Calculated properties

Cu2MgGeTe4 (I-4, #82) by DFT (PBEsol) -> unit cell volume (16 atoms) 446.0 Å³
ScNbRuIn (P4mm, #99) by DFT (r2SCAN) -> unit cell volume 74.79 Å³, number of formula units Z 1
cobalt(III) bromide (C2/m, #12) by rVV10 -> unit cell volume (Z = 4) 394.6 Å³
Li2CePuSe4 (P2/m, #10) by DFT (r2SCAN) -> unit cell volume (Z = 1) 199.8 Å³
Mo3W5N8 (Cm) by DFT (PBE) -> unit cell volume 327.1 Å³, number of formula units Z 2, volume per atom 10.22 Å³
In3Bi (Fm-3m, #225) by PBE+D3(BJ) -> unit cell volume 453.5 Å³, number of atoms in the cell 16
Pb2SnTiO6 (P4/mmm, #123) by DFT (PBEsol) -> unit cell volume 127.6 Å³, number of formula units Z 1
LaScSn (P4/nmm, #129) by DFT (r2SCAN) -> unit cell volume 178.0 Å³, number of atoms in the cell 6, volume per atom 29.67 Å³
CaCdSe2 (R-3m) by DFT (PBEsol) -> unit cell volume (hexagonal axes, 12 atoms) 287.2 Å³, volume per atom 23.93 Å³
Sr2TiMnO6 (P4/mmm, #123) by DFT (PBE) (remark: not the ground state) -> unit cell volume 117.8 Å³, number of atoms in the cell 10, volume per atom 11.78 Å³
CsW3O9 (P6/mmm, #191) by DFT (PBE) -> unit cell volume 187.1 Å³, number of formula units Z 1
Y4H11F (Cm, #8) by DFT (PBEsol) -> unit cell volume (32 atoms) 304.3 Å³
Pt3InAs5 (Pca2_1, #29) by r²SCAN+rVV10 -> unit cell volume (Z = 4) 675.0 Å³, volume per atom 18.75 Å³
ScBC (P-6m2, #187) by DFT (r2SCAN) -> unit cell volume (Z = 1) 26.82 Å³, volume per atom 8.940 Å³
zinc nitride (R-3c, #167) by DFT (PBEsol) -> unit cell volume (hexagonal axes) 334.0 Å³, number of formula units Z 6
La3Cu2Zn2Si4 (Immm, #71) by DFT (r2SCAN) -> unit cell volume 440.0 Å³, number of atoms in the cell 22